{"compound": "CoMn2Ni3", "space_group": "P3m1", "method": "PBEsol+DMFT", "electronic specific heat coefficient [mJ/(mol K²)]": 69.12}
{"compound": "LaNiAu2", "space_group": "Cmcm", "system": "(001) surface, 15.0 Å film", "method": "PBEsol+DMFT", "electronic specific heat coefficient [mJ/(mol K²)]": 4.544}